| crystal | space group | case | theory | remark | surface energy [J/m²] |
|---|---|---|---|---|---|
| Ca3PbSe4 | Pm-3m | (310) surface | r2SCAN+rVV10 | - | 0.65 |
| La2Ag3InGa4(112) | P-4m2 | terminated by Ag over Ga | DFT-r2SCAN | - | 0.93 |
| VHf2TaC4 | R-3m | (11-20) surface, 7.9 Å film | DFT-r2SCAN | - | 3.40 |
| ErCoIn5(113) | P4/mmm | no spin | DFT-r2SCAN | - | 0.92 |
| SrNi2(PO4)2(001) | P-1 | terminated by Sr over 2 O | r2SCAN+U | - | 0.82 |
| B-site ordered inverse spinel NiFe2O4(211) | P4122 | - | r2SCAN+U | may be polar | 1.60 |
| C12H10(21-1) | P21/c | - | r2SCAN+rVV10 | - | 0.14 |
| Pd3AgBe2 | P4/mmm | (001) surface | DFT-r2SCAN | - | 1.32 |
| SrPdO3(100) | Pnma | - | r2SCAN+rVV10 | - | 1.49 |
| Na2Te2O7 | Imma | (110) surface | DFT-r2SCAN | - | 1.02 |
| La2Rh3Bi2(321) | I213 | - | r2SCAN+rVV10 | - | 1.04 |
| TiAg2Al(110) | P4/mmm | 4.2 Å film | r2SCAN+rVV10 | doubtful: it includes the strain energy of another functional's geometry | 1.49 |